Calculated properties

Calculations on Cs₂LaScCd₂S₆ in C2/m (1 + 1 superlattice) with SOGGA yield a directionally averaged hole effective mass (harmonic mean) of 1.003 m0 and a median optical excitation energy of 5.470 eV.
With LDA, we obtain for Ba2GeS3 in C2/c (remark: doubtful) a directionally averaged hole effective mass (harmonic mean) of 1.288 m0.
Calculations on Pb₂MgSeTe₂ in I4/mmm with r²SCAN yield a directionally averaged hole effective mass (harmonic mean) of 0.155 m0.
Calculations on ordered Mg₀.₂₅Cd₀.₅Hg₀.₂₅Se in Pmm2 with PBEsol+U (remark: doubtful) yield a directionally averaged hole effective mass (harmonic mean) of 0.157 m0.
Calculations on C₄H₄N₈ in P2₁/c with rVV10 (remark: doubtful) yield a directionally averaged hole effective mass (harmonic mean) of 3.444 m0.
With HLE17, we obtain for ordered PbS₀.₂₅Se₀.₂₅Te₀.₅ in Pm a directionally averaged hole effective mass (harmonic mean) of 0.209 m0.
With PBEsol, we obtain for Ca₂WSeO₈ in P2/c (+2.25% uniaxial strain along [100]) a directionally averaged hole effective mass (harmonic mean) of 2.237 m0, an energy relative to the unstrained structure of 1.518 meV per atom and a uniaxial stress (+ tensile, − compressive) of 1.935 GPa.
Calculations on CsRbSnF6 in P312 with PBEsol+D3(BJ) (remark: doubtful: it relaxed to a cell whose proportions differ from the given one's by over 8%) yield a directionally averaged hole effective mass (harmonic mean) of 3.008 m0.
With PBEsol, we obtain for NaLi₂AgI₄ in I4̄2m a directionally averaged hole effective mass (harmonic mean) of 0.983 m0, an isotropic shear modulus μ (Hill approximation) of 3.54 GPa, a VRH-averaged elastic modulus E of 9.92 GPa, a stiffness matrix element C11 of 20.31 GPa and a stiffness matrix element C12 of 14.92 GPa.
Calculations on KSiH₃ in P2₁/m with r²SCAN yield a directionally averaged hole effective mass (harmonic mean) of 1.222 m0, an isotropic shear modulus μ (Hill approximation) of 9.10 GPa, a VRH-averaged elastic modulus E of 22.19 GPa, a Poisson's ratio (Voigt–Reuss–Hill average) of 0.220 and a longitudinal sound velocity vl (polycrystalline) of 4.174 km s⁻¹.
With r²SCAN, we obtain for Na4KI5 in R-3m a directionally averaged hole effective mass (harmonic mean) of 0.972 m0.
Calculations on AlNbO₄ in Pnc2 with BLYP+U yield a directionally averaged hole effective mass (harmonic mean) of 2.030 m0.
With PBEsol, we obtain for Sr2SbSnAs in P21/m (remark: doubtful: the gap is so narrow that the bands may be inverted) a directionally averaged hole effective mass (harmonic mean) of 2.028 m0.
Calculations on Ga2SiTe in I-42d with TASK yield a directionally averaged hole effective mass (harmonic mean) of 0.194 m0.
With HSE06, we obtain for Ba₃BeN₂O in P4/mmm (remark: doubtful) a directionally averaged hole effective mass (harmonic mean) of 0.856 m0.
Calculations on C₁₂H₁₀Cl₂ZnN₂O₄ in P1̄ with r2SCAN+D3(BJ) (remark: doubtful) yield a directionally averaged hole effective mass (harmonic mean) of 1.512 m0.
Calculations on BeZnS2 in P-4m2 with PBEsol+D3(BJ) yield a directionally averaged hole effective mass (harmonic mean) of 0.429 m0, an isotropic shear modulus μ (Hill approximation) of 47.04 GPa, a VRH-averaged elastic modulus E of 120.6 GPa, a stiffness matrix element C11 of 162.6 GPa and a stiffness matrix element C12 of 38.58 GPa.
With LDA, we obtain for ordered Hf₀.₅Zr₀.₅S₁.₂₅Se₀.₇₅ in Pm (+1.5% shear strain between [100] and [010]) a directionally averaged hole effective mass (harmonic mean) of 0.254 m0.
Calculations on rhombohedral USrO₄ with r²SCAN yield a directionally averaged hole effective mass (harmonic mean) of 1.496 m0.
With r²SCAN, we obtain for BaMgO4 in C2 (remark: doubtful) a directionally averaged hole effective mass (harmonic mean) of 2.501 m0.
Calculations on HfSiC₂ in Pmc2₁ with TASK yield a directionally averaged hole effective mass (harmonic mean) of 0.406 m0.
With PBEsol, we obtain for Li4TeSeO8 in P2221 (remark: doubtful) a directionally averaged hole effective mass (harmonic mean) of 3.556 m0.
With PBEsol, we obtain for Y₂SnTe₄ in P1̄ (P-1 order) a directionally averaged hole effective mass (harmonic mean) of 0.432 m0 and a total energy with respect to the C2/m-ordered phase of -2.600 meV per atom.
Calculations on AgCd2GaSeS3 in Cm with PBEsol yield a directionally averaged hole effective mass (harmonic mean) of 0.308 m0, an isotropic shear modulus μ (Hill approximation) of 18.81 GPa, a VRH-averaged elastic modulus E of 51.31 GPa, a frequency of the highest optical mode at Γ in the computed cell of 331.2 cm^-1, an enthalpy of mixing ΔH_mix from the I4̄2m end members AgCd₂GaS₄ and AgCd₂GaSe₄ of 3.050 meV per atom and a Poisson's ratio (Voigt–Reuss–Hill average) of 0.364.
Calculations on C₁₈H₁₀Cl₂ in P1̄ (at 2 GPa) with r2SCAN+D3(BJ)-ATM yield a directionally averaged hole effective mass (harmonic mean) of 2.326 m0.
With PBEsol, we obtain for MgLu₂GeO₆ in R3̄ a directionally averaged hole effective mass (harmonic mean) of 1.972 m0, an isotropic shear modulus μ (Hill approximation) of 73.38 GPa, a VRH-averaged elastic modulus E of 184.5 GPa, a stiffness matrix element C11 of 289.9 GPa and a stiffness matrix element C12 of 120.0 GPa.
Calculations on HfSiO4 in I41/amd with OFR2 yield a directionally averaged hole effective mass (harmonic mean) of 2.353 m0.
Calculations on C₈H₁₀P₂ in P2₁/c with HSE06+D3(BJ) (remark: doubtful) yield a directionally averaged hole effective mass (harmonic mean) of 3.409 m0.
With r²SCAN, we obtain for ScPO4 in P21/c a directionally averaged hole effective mass (harmonic mean) of 1.161 m0.
With PBEsol, we obtain for CaAl₂SiGeO₈ in P3 (remark: doubtful) a directionally averaged hole effective mass (harmonic mean) of 5.452 m0.
Calculations on ordered Y₃Sc₀.₅Ga₀.₅N₄ in P2/m with r2SCAN+rVV10 yield a directionally averaged hole effective mass (harmonic mean) of 0.419 m0.
With SG4, we obtain for Zn2SnSe3S in Cm a directionally averaged hole effective mass (harmonic mean) of 0.289 m0 and an enthalpy of mixing ΔH_mix from the I4̄2m end members Zn₂SnSe₄ and Zn₂SnS₄ of 2.672 meV per atom.